DFT (r2SCAN) predicts that GaRh3Ca2Si4 [P-4m2, tetragonal] has a calcium electric field gradient (Vzz) of 1.64 ×10²¹ V/m², a η of the EFG at Ca of 0.26, an absolute value of eQV_zz/h at the calcium nucleus of 1.62 MHz, a position of the highest-frequency peak in the calcium NQR spectrum of 0.344 MHz, a gallium electric field gradient (Vzz) of -2.72 ×10²¹ V/m² and a η of the EFG at Ga of 0.00. DFT (r2SCAN) predicts that ZnAu2Sr4 [R-3m, rhombohedral] has an optical reflectivity R at 450 nm of 40 %, an optical reflectivity R at 550 nm of 37 %, an optical reflectivity R at 633 nm of 43 % and an optical reflectivity R at 650 nm of 46 %. hybrid DFT (HSE06) gives Ca3CmTi4O12 [Pm] a computed Eg (one spin channel) of 4.18 eV. DFT (r2SCAN) predicts that Na2ZnO2 [P21/c] has a Fröhlich α (electrons) of 1.77, a conduction-band polaron binding energy of 99 meV, an effective mass of the electron polaron of 0.46 mₑ, an αh of 4.85, a polaron binding energy Ep (holes) of 284 meV and an average LO phonon energy of 54 meV. hybrid DFT (HSE06) predicts that C7H6CuIN4 [C2, monoclinic] has a computed minimum direct band gap of 2.97 eV, a computed SOC-corrected band gap of 2.80 eV and a computed minimum direct band gap with spin-orbit coupling of 2.90 eV. r2SCAN+SOC gives valence-band holes in Pd2P2O7 [C2/c, monoclinic] (remark: The undoped crystal's own electrons and holes change the coefficient by 10 μV/K or more up to 10¹⁹ per cm³ at 900 K, and the second set's often at heavier doping and lower temperature too. Those values, of which some even have their sign reversed, hang on the gap, and on giving electrons and holes the same relaxation time. r2SCAN usually makes a gap too narrow. HSE06 gives these bands a gap of 2.85 eV; The holes are so heavy that they may hop rather than move in bands, which the calculation assumes) a peak relaxation-time-normalized power factor at 300 K of 6.2 ×10¹⁰ W/(m K² s), a peak relaxation-time-normalized power factor at 600 K of 5.7 ×10¹⁰ W/(m K² s) and a peak relaxation-time-normalized power factor at 900 K of 5.2 ×10¹⁰ W/(m K² s). DFT (r2SCAN) gives Y6P5Te [C2/m, monoclinic] a barycentre of the filled part of the Te 5p band referenced to the Fermi energy of -3.97 eV. r2SCAN+rVV10 gives AlCuCOCl4 [P-1, triclinic] an electron DOS mass mde of 16 mₑ, an effective density of states for electrons at T = 300 K of 1.6e+21 cm⁻³, an energy separation between the two lowest conduction bands of 0.00 eV, a hole effective mass mh* of 22 mₑ, a hole density-of-states effective mass of 16 mₑ and a valence band effective density of states Nv at 300 K of 1.7e+21 cm⁻³. DFT (r2SCAN) gives Ag2Cr3NbS8 [C2] a net magnetic moment μ of 0.64 μ_B/atom. DFT (r2SCAN) predicts that SnZnBi2O6 [P21/c, monoclinic] has a distance to the convex hull of 72 meV per atom, a cohesive energy Ec of 4.11 eV atom⁻¹, a theoretical density of 9.02 g/cm³ and a formation energy with SOC of -1.375 eV atom⁻¹. DFT (r2SCAN) predicts that Sc4Ir3Pd [P4/mmm] has an imaginary dielectric function ε2 (interband only) at 0.5 eV of 85, an imaginary dielectric function ε2 (interband only) at 0.75 eV of 60, an imaginary dielectric function ε2 (interband only) at 1 eV of 47, an imaginary dielectric function ε2 (interband only) at 1.25 eV of 38, an imaginary dielectric function ε2 (interband only) at 1.5 eV of 23 and an imaginary dielectric function ε2 (interband only) at 2 eV of 11. GFN1-xTB (tight binding) predicts that In5P4Sb [Imm2, orthorhombic] (-1.2% biaxial strain in the (100) plane) (remark: without LO-TO splitting) has a highest optical phonon frequency at Γ of 352 cm-1. DFT (r2SCAN) gives ScGe [Cmcm, orthorhombic] a shear modulus of 63.2 GPa, a Young's modulus of 155 GPa, a Poisson coefficient of 0.23, a theoretical density of 5.10 g/cm³, a modulus of hydrostatic compression of 94.8 GPa and a universal elastic anisotropy (AU) of 0.25. DFT (r2SCAN) predicts that IrSnS [P21/c, monoclinic] has a computed energy gap of 0.35 eV. hybrid DFT (HSE06) gives the TiCaN2 (001) surface [Pmmn, orthorhombic] (Ca-terminated, with N beneath, from the bulk band edges) a surface EA of 1.62 eV. r2SCAN with HSE06 band edges gives interstitial Ag in Ag2PO3F [C2/c] (remark: further charges may be stable) a (+/-) level relative to the valence band maximum of 2.04 eV.